Calculated properties

r2SCAN meta-GGA run on Zn7Ge(SH)8Cl8 (P1, triclinic) finished: volume of the conventional unit cell (Z = 1) = 662.4 Å³
DFT (PBE) run on Nd2Fe4Cu2P5 (I4/mmm, tetragonal) finished: unit cell volume = 385.1 Å³, number of atoms in the cell = 26
EAM (force field) run on B2 CuPd (Pm-3m, cubic) finished: volume of the conventional unit cell (Z = 1) = 27.31 Å³, volume per atom = 13.65 Å³
r2SCAN+U run on MnVO4 (Imma, orthorhombic) finished: volume of the conventional unit cell = 253.2 Å³, number of formula units Z = 4
r2SCAN meta-GGA run on Ta5WSe3 (Pmmn, orthorhombic) finished: cell volume (Z = 2) = 348.3 Å³
MEAM (force field) run on Ni3Pd (Pmmn, orthorhombic) finished: volume of the unit cell (Z = 2) = 96.61 Å³
r2SCAN+rVV10 run on AsTe (Fm-3m, cubic) finished: unit-cell volume (8 atoms) = 202.8 Å³
AM05 run on MgZrS3 (P1, triclinic) finished: volume of the unit cell = 217.8 Å³, number of formula units Z = 2
DFT (PBEsol) run on HfVSi2 (Pmmm, orthorhombic) finished: conventional cell volume (Z = 1) = 59.26 Å³
r2SCAN meta-GGA run on Gd(SO4)(OH) (P2_1/c, monoclinic) finished: cell volume V = 351.0 Å³, number of atoms in the cell = 32, volume per atom = 10.97 Å³
PET-OMAD-S (machine-learned potential) run on Mg2CdZnTe4 (Cm, monoclinic) finished: cell volume V (32 atoms) = 1029 Å³
r2SCAN meta-GGA run on Sr2Pd3Sn5 (Ibam) finished: unit cell volume (Z = 4) = 967.2 Å³
PET-MAD-S 1.6 (machine-learned potential) run on anti-CdI2-type disilver monofluoride finished: unit-cell volume = 44.51 Å³, number of atoms in the cell = 3, volume per atom = 14.84 Å³
BEEF-vdW run on RuNb3C2N2 (P3m1, trigonal) finished: cell volume V (8 atoms) = 88.63 Å³, volume per atom = 11.08 Å³
DFT (PBE) run on ScIn2AlGa2N6 (Cm, monoclinic) finished: unit cell volume = 321.2 Å³, number of atoms in the cell = 24, volume per atom = 13.38 Å³
r2SCANh run on Heusler Pd2ZrIn finished: volume of the conventional unit cell (Z = 4) = 283.4 Å³
r2SCAN meta-GGA run on β-SrGeP2O8 finished: unit cell volume (24 atoms) = 292.9 Å³
r2SCAN+U run on CaFeRuO4 (Pnma) finished: cell volume V (Z = 4) = 303.0 Å³
DFT-LDA run on Ti2CN (P4/mmm, tetragonal) finished: unit cell volume = 37.41 Å³, number of atoms in the cell = 4, volume per atom = 9.352 Å³
HISS run on VAg (P4/nmm, tetragonal) finished: unit cell volume = 61.20 Å³, number of atoms in the cell = 4
HSE06 hybrid DFT run on YGa (Cmcm) finished: unit cell volume (8 atoms) = 192.1 Å³
HSE06 hybrid DFT run on Sc2Au4Cd3 (P-3m1, trigonal) finished: conventional cell volume (Z = 1) = 174.1 Å³
DFT (PBEsol) run on CdHfPd2 (Fm-3m, cubic) finished: volume of the conventional unit cell (16 atoms) = 270.7 Å³
r2SCAN meta-GGA run on Ca4CoO5 (P3m1, trigonal) finished: cell volume (Z = 2) = 267.2 Å³, volume per atom = 13.36 Å³